Computed values

## Zn2PdO4 (Imma), electrons
r2SCAN + SOC results
remark: The undoped crystal's own electrons and holes change the coefficient by 10 μV/K or more up to 10¹⁸ per cm³ at 300 K, up to 10¹⁹ at 600 K and up to 10²⁰ at 900 K, and the second set's often at heavier doping and lower temperature too. Those values hang on the gap, and on giving electrons and holes the same relaxation time. r2SCAN usually makes a gap too narrow. HSE06 gives these bands a gap of 1.53 eV
maximum S²σ/τ at room temperature for abs(S) ≥ 100 μV/K: 15 ×10¹⁰ W/(m K² s)

## Ca3Ga3TaSi2O14 (P321), holes
r2SCAN + SOC results
remark: The holes are so heavy that they may hop rather than move in bands, which the calculation assumes
(PF/τ)_max (300 K): 15 ×10¹⁰ W/(m K² s)
(PF/τ)_max (600 K): 15 ×10¹⁰ W/(m K² s)
(PF/τ)_max (900 K): 14 ×10¹⁰ W/(m K² s)

## monoclinic Sr2SiS4 (P21/m), conduction electrons
r2SCAN + SOC results
(PF/τ)_max (300 K): 4.7 ×10¹⁰ W/(m K² s)
(PF/τ)_max (600 K): 15 ×10¹⁰ W/(m K² s)
(PF/τ)_max (900 K): 28 ×10¹⁰ W/(m K² s)

## tetragonal TlSe, holes
HSE06 + SOC results
(PF/τ)_max (300 K): 2.9 ×10¹⁰ W/(m K² s)
(PF/τ)_max (600 K): 7.7 ×10¹⁰ W/(m K² s)
(PF/τ)_max (900 K): 13 ×10¹⁰ W/(m K² s)

## orthorhombic ZrCuKS3 (Cmcm), holes
HSE06 + SOC results
(PF/τ)_max (300 K): 7.9 ×10¹⁰ W/(m K² s)
(PF/τ)_max (600 K): 16 ×10¹⁰ W/(m K² s)
(PF/τ)_max (900 K): 26 ×10¹⁰ W/(m K² s)

## SrCa2(PO4)2 (R-3m), electrons
r2SCAN + SOC results
(PF/τ)_max (300 K): 11 ×10¹⁰ W/(m K² s)
(PF/τ)_max (600 K): 29 ×10¹⁰ W/(m K² s)
(PF/τ)_max (900 K): 48 ×10¹⁰ W/(m K² s)

## Ca2MgSb2 (Cmc21), holes
HSE06 + SOC results
maximum S²σ/τ at room temperature for abs(S) ≥ 100 μV/K: 2.5 ×10¹⁰ W/(m K² s)
maximum S²σ/τ at 600 K for abs(S) ≥ 100 μV/K: 8.2 ×10¹⁰ W/(m K² s)

## C6H4AgN5 (P-1), electrons
r2SCAN + SOC results
remark: The electrons are so heavy that they may hop rather than move in bands, which the calculation assumes
(PF/τ)_max (300 K): 5.7 ×10¹⁰ W/(m K² s)
(PF/τ)_max (600 K): 4.9 ×10¹⁰ W/(m K² s)
(PF/τ)_max (900 K): 4.3 ×10¹⁰ W/(m K² s)

## orthorhombic As2SO6 (P21212), holes
r2SCAN + SOC results
(PF/τ)_max (300 K): 5.8 ×10¹⁰ W/(m K² s)
(PF/τ)_max (600 K): 16 ×10¹⁰ W/(m K² s)
(PF/τ)_max (900 K): 23 ×10¹⁰ W/(m K² s)

## Cu2CdGeTe3Se (Cm), electrons
HSE06 + SOC results
(PF/τ)_max (300 K): 3.0 ×10¹⁰ W/(m K² s)
(PF/τ)_max (600 K): 10 ×10¹⁰ W/(m K² s)
(PF/τ)_max (900 K): 19 ×10¹⁰ W/(m K² s)

## CoP3 (Im-3), electrons
r2SCAN + SOC results
remark: The undoped crystal's own electrons and holes change the coefficient by 10 μV/K or more up to 10²⁰ per cm³ at 300 K, up to 10²¹ at 600 K and up to 10²¹ at 900 K, and the second set's often at heavier doping and lower temperature too. Those values, of which some even have their sign reversed, hang on the overlap, and on giving electrons and holes the same relaxation time. r2SCAN can close a real gap. HSE06 gives these bands a gap of 0.17 eV
(PF/τ)_max (300 K): 24 ×10¹⁰ W/(m K² s)
(PF/τ)_max (600 K): 54 ×10¹⁰ W/(m K² s)
(PF/τ)_max (900 K): 66 ×10¹⁰ W/(m K² s)

## HgAsP (R3m), holes
r2SCAN + SOC results
remark: The undoped crystal's own electrons and holes change the coefficient by 10 μV/K or more up to 10¹⁸ per cm³ at 600 K and up to 10¹⁹ at 900 K, and the second set's often at heavier doping and lower temperature too. Those values, of which some even have their sign reversed, hang on the gap, and on giving electrons and holes the same relaxation time. r2SCAN usually makes a gap too narrow. HSE06 gives these bands a gap of 0.70 eV
(PF/τ)_max (300 K): 17 ×10¹⁰ W/(m K² s)
(PF/τ)_max (600 K): 34 ×10¹⁰ W/(m K² s)
(PF/τ)_max (900 K): 52 ×10¹⁰ W/(m K² s)

## AgInTeSe (I212121), holes
r2SCAN + SOC results
remark: The undoped crystal's own electrons and holes change the coefficient by 10 μV/K or more up to 10¹⁸ per cm³ at 600 K and up to 10¹⁹ at 900 K, and the second set's often at heavier doping and lower temperature too. Those values, of which some even have their sign reversed, hang on the gap, and on giving electrons and holes the same relaxation time. r2SCAN usually makes a gap too narrow. HSE06 gives these bands a gap of 0.81 eV
(PF/τ)_max (300 K): 5.9 ×10¹⁰ W/(m K² s)
(PF/τ)_max (600 K): 18 ×10¹⁰ W/(m K² s)
(PF/τ)_max (900 K): 33 ×10¹⁰ W/(m K² s)

## monoclinic NaH4PO8S (P21), conduction electrons
HSE06 + SOC results
(PF/τ)_max (300 K): 3.0 ×10¹⁰ W/(m K² s)
(PF/τ)_max (600 K): 8.4 ×10¹⁰ W/(m K² s)
(PF/τ)_max (900 K): 15 ×10¹⁰ W/(m K² s)

## orthorhombic Sr2PO3N (Pnma), holes
HSE06 + SOC results
(PF/τ)_max (300 K): 16 ×10¹⁰ W/(m K² s)
(PF/τ)_max (600 K): 25 ×10¹⁰ W/(m K² s)
(PF/τ)_max (900 K): 31 ×10¹⁰ W/(m K² s)

## tetragonal BiTl3Cl6 (P42/m), holes
HSE06 + SOC results
(PF/τ)_max (300 K): 7.7 ×10¹⁰ W/(m K² s)
(PF/τ)_max (600 K): 17 ×10¹⁰ W/(m K² s)
(PF/τ)_max (900 K): 21 ×10¹⁰ W/(m K² s)

## rhombohedral WYN3 (R3c), holes
HSE06 + SOC results
(PF/τ)_max (300 K): 33 ×10¹⁰ W/(m K² s)
(PF/τ)_max (600 K): 72 ×10¹⁰ W/(m K² s)
(PF/τ)_max (900 K): 86 ×10¹⁰ W/(m K² s)

## cubic HoKRb2F6, conduction electrons
r2SCAN + SOC results
(PF/τ)_max (300 K): 3.1 ×10¹⁰ W/(m K² s)
(PF/τ)_max (600 K): 8.5 ×10¹⁰ W/(m K² s)
(PF/τ)_max (900 K): 15 ×10¹⁰ W/(m K² s)

## monoclinic Ca3Sr2P4 (P21/c), conduction electrons
r2SCAN + SOC results
remark: The undoped crystal's own electrons and holes change the coefficient by 10 μV/K or more up to 10¹⁸ per cm³ at 900 K, and the second set's often at heavier doping and lower temperature too. Those values hang on the gap, and on giving electrons and holes the same relaxation time. r2SCAN usually makes a gap too narrow. HSE06 gives these bands a gap of 1.53 eV
(PF/τ)_max (300 K): 47 ×10¹⁰ W/(m K² s)
(PF/τ)_max (600 K): 67 ×10¹⁰ W/(m K² s)
(PF/τ)_max (900 K): 77 ×10¹⁰ W/(m K² s)

## monoclinic CaN2H4 (P21/c), holes
HSE06 + SOC results
(PF/τ)_max (300 K): 27 ×10¹⁰ W/(m K² s)
(PF/τ)_max (600 K): 53 ×10¹⁰ W/(m K² s)
(PF/τ)_max (900 K): 61 ×10¹⁰ W/(m K² s)

## cubic Ir2ZnS4 (Fd-3m), holes
HSE06 + SOC results
(PF/τ)_max (300 K): 34 ×10¹⁰ W/(m K² s)
(PF/τ)_max (600 K): 59 ×10¹⁰ W/(m K² s)
(PF/τ)_max (900 K): 74 ×10¹⁰ W/(m K² s)

## NaNb3O8 (Ibam), electrons
HSE06 + SOC results
(PF/τ)_max (300 K): 8.5 ×10¹⁰ W/(m K² s)
(PF/τ)_max (600 K): 19 ×10¹⁰ W/(m K² s)
(PF/τ)_max (900 K): 27 ×10¹⁰ W/(m K² s)

## Ba4SbPO (I4mm), electrons
r2SCAN + SOC results
remark: The undoped crystal's own electrons and holes change the coefficient by 10 μV/K or more up to 10¹⁸ per cm³ at 900 K, and the second set's often at heavier doping and lower temperature too. Those values hang on the gap, and on giving electrons and holes the same relaxation time. r2SCAN usually makes a gap too narrow. HSE06 gives these bands a gap of 1.07 eV
maximum S²σ/τ at 600 K for abs(S) ≥ 100 μV/K: 6.9 ×10¹⁰ W/(m K² s)
maximum S²σ/τ at 900 K for abs(S) ≥ 100 μV/K: 12 ×10¹⁰ W/(m K² s)

## orthorhombic NiSrC2 (Amm2), holes
r2SCAN + SOC results
remark: The undoped crystal's own electrons and holes change the coefficient by 10 μV/K or more up to 10¹⁹ per cm³ at 300 K, up to 10²⁰ at 600 K and up to 10²¹ at 900 K, and the second set's often at heavier doping and lower temperature too. Those values, of which some even have their sign reversed, hang on the gap, and on giving electrons and holes the same relaxation time. r2SCAN usually makes a gap too narrow. HSE06 gives these bands a gap of 0.51 eV
maximum S²σ/τ at room temperature for abs(S) ≥ 100 μV/K: 7.8 ×10¹⁰ W/(m K² s)